Computed values

With r2SCAN + SOC, we obtain for electrons in BiInTe2 [R3m] (remark: The undoped crystal's own electrons and holes change the coefficient by 10 μV/K or more up to 10²⁰ per cm³ at 300 K, up to 10²⁰ at 600 K and up to 10²⁰ at 900 K, and the second set's often at heavier doping and lower temperature too. Those values, of which some even have their sign reversed, hang on the overlap, and on giving electrons and holes the same relaxation time. r2SCAN can close a real gap. HSE06 gives these bands no gap) a Seebeck coefficient at 900 K and a carrier concentration of 1e+18 cm⁻³ of 12 uV/K, a Seebeck coefficient at 900 K and a carrier concentration of 1e+19 cm⁻³ of 6 uV/K, a Seebeck coefficient at 900 K and a carrier concentration of 1e+20 cm⁻³ of -47 uV/K and a Seebeck coefficient at 900 K and a carrier concentration of 1e+21 cm⁻³ of -97 uV/K. With r2SCAN + SOC, we obtain for electrons in Ba2B10O17 [P-1] a Seebeck coefficient at 900 K and a carrier concentration of 1e+18 cm⁻³ of -672 uV/K, a Seebeck coefficient at 900 K and a carrier concentration of 1e+19 cm⁻³ of -474 uV/K, a Seebeck coefficient at 900 K and a carrier concentration of 1e+20 cm⁻³ of -282 uV/K and a Seebeck coefficient at 900 K and a carrier concentration of 1e+21 cm⁻³ of -121 uV/K. With HSE06 + SOC, we obtain for electron carriers in ordered Sr0.8Ca0.2O [I4/m, #87] a Seebeck coefficient at 900 K and a carrier concentration of 1e+18 cm⁻³ of -659 uV/K, a Seebeck coefficient at 900 K and a carrier concentration of 1e+19 cm⁻³ of -461 uV/K, a Seebeck coefficient at 900 K and a carrier concentration of 1e+20 cm⁻³ of -266 uV/K and a Seebeck coefficient at 900 K and a carrier concentration of 1e+21 cm⁻³ of -95 uV/K. Calculations on electrons in Hg3BeSe4 [I-42m] with HSE06 + SOC yield a Seebeck coefficient at 900 K and a carrier concentration of 1e+18 cm⁻³ of -313 uV/K and a Seebeck coefficient at 900 K and a carrier concentration of 1e+19 cm⁻³ of -149 uV/K. Calculations on electron carriers in TaSeO5 [P1, #1] with HSE06 + SOC yield a Seebeck coefficient at 900 K and a carrier concentration of 1e+18 cm⁻³ of -709 uV/K, a Seebeck coefficient at 900 K and a carrier concentration of 1e+19 cm⁻³ of -510 uV/K, a Seebeck coefficient at 900 K and a carrier concentration of 1e+20 cm⁻³ of -314 uV/K and a Seebeck coefficient at 900 K and a carrier concentration of 1e+21 cm⁻³ of -131 uV/K. Calculations on electron carriers in lithium nitride [P6/mmm, #191] with r2SCAN + SOC yield a Seebeck coefficient at 900 K and a carrier concentration of 1e+18 cm⁻³ of -629 uV/K, a Seebeck coefficient at 900 K and a carrier concentration of 1e+19 cm⁻³ of -432 uV/K, a Seebeck coefficient at 900 K and a carrier concentration of 1e+20 cm⁻³ of -247 uV/K and a Seebeck coefficient at 900 K and a carrier concentration of 1e+21 cm⁻³ of -95 uV/K. With r2SCAN + SOC, we obtain for mobile holes (h⁺) in LiAgV2O4F4 [P2/c, #13] (remark: The holes are so heavy that they may hop rather than move in bands, which the calculation assumes) a Seebeck coefficient at 900 K and a carrier concentration of 1e+18 cm⁻³ of 900 uV/K, a Seebeck coefficient at 900 K and a carrier concentration of 1e+19 cm⁻³ of 704 uV/K, a Seebeck coefficient at 900 K and a carrier concentration of 1e+20 cm⁻³ of 506 uV/K and a Seebeck coefficient at 900 K and a carrier concentration of 1e+21 cm⁻³ of 308 uV/K. With HSE06 + SOC, we obtain for electron carriers in sulvanite-type copper tantalum telluride a Seebeck coefficient at 900 K and a carrier concentration of 1e+18 cm⁻³ of -734 uV/K, a Seebeck coefficient at 900 K and a carrier concentration of 1e+19 cm⁻³ of -536 uV/K, a Seebeck coefficient at 900 K and a carrier concentration of 1e+20 cm⁻³ of -339 uV/K and a Seebeck coefficient at 900 K and a carrier concentration of 1e+21 cm⁻³ of -147 uV/K. With r2SCAN + SOC, we obtain for electrons in CaBiSbO6 [P-31c] a Seebeck coefficient at 900 K and a carrier concentration of 1e+18 cm⁻³ of -547 uV/K, a Seebeck coefficient at 900 K and a carrier concentration of 1e+19 cm⁻³ of -351 uV/K and a Seebeck coefficient at 900 K and a carrier concentration of 1e+20 cm⁻³ of -169 uV/K. With r2SCAN + SOC, we obtain for mobile holes (h⁺) in BaAl2Si2 [Pnma, #62] (remark: The undoped crystal's own electrons and holes change the coefficient by 10 μV/K or more up to 10²⁰ per cm³ at 300 K, up to 10²⁰ at 600 K and up to 10²¹ at 900 K, and the second set's often at heavier doping and lower temperature too. Those values, of which some even have their sign reversed, hang on the overlap, and on giving electrons and holes the same relaxation time. r2SCAN can close a real gap. HSE06 gives these bands no gap) a Seebeck coefficient at 900 K and a carrier concentration of 1e+18 cm⁻³ of -13 uV/K, a Seebeck coefficient at 900 K and a carrier concentration of 1e+19 cm⁻³ of -12 uV/K, a Seebeck coefficient at 900 K and a carrier concentration of 1e+20 cm⁻³ of 5 uV/K and a Seebeck coefficient at 900 K and a carrier concentration of 1e+21 cm⁻³ of 70 uV/K. With r2SCAN + SOC, we obtain for electron carriers in Ba2YGaS5 [P-1, #2] a Seebeck coefficient at 900 K and a carrier concentration of 1e+18 cm⁻³ of -584 uV/K, a Seebeck coefficient at 900 K and a carrier concentration of 1e+19 cm⁻³ of -386 uV/K, a Seebeck coefficient at 900 K and a carrier concentration of 1e+20 cm⁻³ of -197 uV/K and a Seebeck coefficient at 900 K and a carrier concentration of 1e+21 cm⁻³ of -47 uV/K. With r2SCAN + SOC, we obtain for mobile holes (h⁺) in pyrite-type magnesium ditelluride a Seebeck coefficient at 900 K and a carrier concentration of 1e+18 cm⁻³ of 712 uV/K, a Seebeck coefficient at 900 K and a carrier concentration of 1e+19 cm⁻³ of 518 uV/K, a Seebeck coefficient at 900 K and a carrier concentration of 1e+20 cm⁻³ of 320 uV/K and a Seebeck coefficient at 900 K and a carrier concentration of 1e+21 cm⁻³ of 127 uV/K. Calculations on mobile holes (h⁺) in GeSiS3 [P2_1/c, #14] with r2SCAN + SOC yield a Seebeck coefficient at 900 K and a carrier concentration of 1e+18 cm⁻³ of 753 uV/K, a Seebeck coefficient at 900 K and a carrier concentration of 1e+19 cm⁻³ of 554 uV/K, a Seebeck coefficient at 900 K and a carrier concentration of 1e+20 cm⁻³ of 356 uV/K and a Seebeck coefficient at 900 K and a carrier concentration of 1e+21 cm⁻³ of 155 uV/K. Calculations on mobile holes (h⁺) in BaPt2S3 [P4_12_12, #92] with r2SCAN + SOC (remark: The undoped crystal's own electrons and holes change the coefficient by 10 μV/K or more up to 10¹⁸ per cm³ at 900 K, and the second set's often at heavier doping and lower temperature too. Those values hang on the gap, and on giving electrons and holes the same relaxation time. r2SCAN usually makes a gap too narrow) yield a Seebeck coefficient at 900 K and a carrier concentration of 1e+18 cm⁻³ of 636 uV/K, a Seebeck coefficient at 900 K and a carrier concentration of 1e+19 cm⁻³ of 540 uV/K, a Seebeck coefficient at 900 K and a carrier concentration of 1e+20 cm⁻³ of 347 uV/K and a Seebeck coefficient at 900 K and a carrier concentration of 1e+21 cm⁻³ of 177 uV/K. Calculations on holes in hexagonal BaTiO3 [P63/mmc] with r2SCAN + SOC yield a Seebeck coefficient at 900 K and a carrier concentration of 1e+18 cm⁻³ of 806 uV/K, a Seebeck coefficient at 900 K and a carrier concentration of 1e+19 cm⁻³ of 608 uV/K, a Seebeck coefficient at 900 K and a carrier concentration of 1e+20 cm⁻³ of 411 uV/K and a Seebeck coefficient at 900 K and a carrier concentration of 1e+21 cm⁻³ of 224 uV/K. With HSE06 + SOC, we obtain for mobile holes (h⁺) in HgAl2Se4 [Fd-3m, #227] a Seebeck coefficient at 900 K and a carrier concentration of 1e+18 cm⁻³ of 733 uV/K, a Seebeck coefficient at 900 K and a carrier concentration of 1e+19 cm⁻³ of 537 uV/K, a Seebeck coefficient at 900 K and a carrier concentration of 1e+20 cm⁻³ of 340 uV/K and a Seebeck coefficient at 900 K and a carrier concentration of 1e+21 cm⁻³ of 148 uV/K.